Ba2Nb2O7 in Cmc21 was studied in r2SCAN meta-GGA, where its Kurtz–Perry effective second-harmonic generation coefficient dKP equals 4.42 pm/V, its largest nonlinear optical coefficient d with fundamental and second harmonic polarised in the same direction equals 7.36 pm/V and its Miller δ equals 0.111 pm/V.